formula & space group & system & theory & strain energy E$_{s}$ [meV per atom] & average in-plane stress (σ$_{xx}$ + σ$_{yy}$)/2 (tensile > 0) [GPa] \\
\hline
cubic KTaO$_{3}$ & - & (001) biaxial strain, ε = +2% & LAK & 14.16 & 8.911 \\
InBP$_{2}$ & #160 & (0001) biaxial strain, ε$_{∥}$ = +2.4%, ε$_{⊥}$ = 0 & GGA-PBEsol & 10.11 & 3.802 \\
ordered Cd$_{0.75}$Hg$_{0.25}$S$_{0.5}$Se$_{0.5}$ & #25 & (100) biaxial strain, ε = +0.75% & GGA-PBEsol & 0.667 & 0.620 \\
InAl$_{2}$P$_{2}$As & #119 & (001) biaxial strain, ε = +1.5% & GGA-PBEsol & 3.285 & 1.530 \\